MACE-MPA-0 (machine-learned potential) predicts that Ga2Al3PSb3As (C2) has a ΔEf of -0.3 eV/atom.